Simulation summary

In the lab, unstrained Si3N4 (amorphous) shows an electronic permittivity of 4.2. In the lab, unstrained Si3N4 (α, P31c) shows a refractive index of 2.1 (single crystal).
Task: estimate the r2SCAN+D3(BJ)-ATM result for α-silicon nitride (+6.75% shear deformation between [0001] and [112̄0]).
Answer: average high-frequency dielectric constant 4.040 and static refractive index n(0) averaged over directions 2.010

Q: What does SevenNet-l3i5 (machine-learned potential) give for rhombohedral Pb₃BiO₆ (No. 148) (remark: without LO-TO splitting)?
A: The highest phonon wavenumber at q = 0 (without LO–TO splitting) is 464 cm^-1.

Task: estimate the r²SCAN result for monoclinic BaCaP₄O₁₂ (No. 14).
Answer: elastic tensor component C44 22.2 GPa, elastic tensor component C55 29.9 GPa, elastic tensor component C66 36.4 GPa, elastic tensor component C15 -0.8 GPa, elastic tensor component C25 2.8 GPa and elastic tensor component C35 -1.6 GPa

Task: estimate the EAM (force field) result for Fe7Al2 (P-3m1) (+1.2% biaxial strain in the (0001) plane).
Answer: wavenumber of the lowest-lying optical phonon at the Brillouin zone centre (negative if imaginary) 119.4 cm^-1

Q: What does rVV10 give for tetragonal Ge₂Sn₃ZnO₆ (No. 99)?
A: The mh* (harmonic average over directions) is 1.341 m0.

Task: estimate the HSE result for monoclinic La(SeO₄)F (No. 12).
Answer: computed E_gap 6.4 eV

Q: What does HSE give for Lu3HfPd4 (Cm)?
A: The formation enthalpy is -1.0 eV atom⁻¹.

Q: What does r²SCAN give for monoclinic LaYMo₂N₆ (No. 6) ([001] axis strained uniaxially by +2.4%) (remark: without LO-TO splitting)?
A: The highest phonon wavenumber at q = 0 (without LO–TO splitting) is 941 cm^-1.

Q: What does r2SCAN with HSE06 band edges give for a VSi₂ contact on SiGe(100)?
A: The n-type Schottky barrier is 0.723 eV and the p-type Schottky barrier is 0.312 eV.

Q: What does r²SCAN give for orthorhombic Mg₆Rh₅Pd (No. 65)?
A: The compression modulus is 124 GPa.

Q: What does HSE give for holes in trigonal dysprosium trihydride?
A: The max. power factor/τ (T = 300 K) is 2.4 ×10¹⁰ W/(m K² s), the max. power factor/τ (T = 600 K) is 6.8 ×10¹⁰ W/(m K² s) and the max. power factor/τ (T = 900 K) is 12 ×10¹⁰ W/(m K² s).

Task: estimate the r2SCAN+rVV10 result for monoclinic CaIn₆Te₁₀ (No. 5).
Answer: DOS effective mass md* of the conduction band 1.1 m0, effective conduction band density of states (300 K) 3e+19 per cm³, energy of the next conduction band above the lowest one 0.11 eV, valence-band hole effective mass 0.96 m0, density-of-states mass md* for holes 1.1 m0 and Nv at 300 K 3e+19 per cm³

Task: estimate the r²SCAN result for rhombohedral Mg₃Ag₄ (No. 148).
Answer: silver 4d density of states at the Fermi energy per eV per silver atom 0.026

Q: What does r2SCAN+rVV10 give for Ba2InZrS5 (Cmc21)?
A: The average Ba Bader charge is 1.47 e, the average In Bader charge is 1.28 e, the average Zr Bader charge is 1.92 e and the average S Bader charge is -1.23 e.

Q: What does r2SCAN+rVV10 give for monoclinic TiTeSe₄ (No. 12)?
A: The E_exfol is 17.7 meV/Å^2, the exfoliation energy is 74 meV/atom and the exfoliation energy relative to a lower-energy bulk stacking is 19.1 meV/Å^2.

Q: What does r²SCAN give for chalcopyrite silver indium selenide?
A: The mh* (Fröhlich model) is 0.33 m0 and the Fröhlich-model mass m* of conduction electrons is 0.063 m0.